Ca2Pt3AlSi4 (space group P-4m2); DFT-r2SCAN; N(E$_{F}$) with SOC 0.35 per eV per atom; cohesive energy with SOC 5.08 eV per atom
Cr$_{2}$PdPt$_{6}$ (space group C2/m); DFT-r2SCAN; elastic stiffness constant C$_{46}$ -2.3 GPa
Cu3PSe4 (space group P-43m), +0.5% biaxial strain in the (001) plane; SevenNet-l3i5 (machine-learned potential); E$_{strained}$ − E$_{unstrained}$ 0.166 meV/atom; mean in-plane stress (negative in compression) 0.250 GPa
Sr4ScV3O12 (space group I4/mmm); r2SCAN+U; elastic stiffness constant C$_{11}$ 335 GPa; elastic stiffness constant C$_{12}$ 103 GPa; elastic stiffness constant C$_{13}$ 103 GPa; elastic stiffness constant C$_{33}$ 307 GPa; elastic stiffness constant C$_{44}$ 107 GPa; elastic stiffness constant C$_{66}$ 109 GPa
Co$_{2}$CrGe (space group P4/mmm); DFT-r2SCAN; ratio of absorption cross-section to particle volume for a small sphere suspended in water at wavelengths of 400 to 700 nm 8.2 μm²/μm³; ratio of absorption cross-section to particle volume for a small sphere suspended in water at wavelengths of 700 to 1350 nm 5.3 μm²/μm³
Sc2PtGa (space group P21/m); DFT-r2SCAN; unscreened Drude plasma energy 3.19 eV; smallest principal Drude plasma energy ħω_p 2.18 eV; lowest plasmon energy 13.19 eV; localized surface plasmon resonance quality factor −ε$_{1}$/ε$_{2}$ at 633 nm 0.25; fraction of incident sunlight absorbed by an opaque specimen 45 %; visible light transmission (VLT) through a 10 nm film 32 %
BaHfN$_{2}$(001)/Ge(110), lattice match 3; r2SCAN+rVV10; ideal work of separation (W$_{sep}$) 0.921 J m-2; shortest interatomic distance across the interface 1.83 Å; interfacial dipole shift -2.67 eV
Ti4TaC5 (space group I4/m), at 5 GPa; GFN1-xTB (tight binding); V/N 9 A^3/atom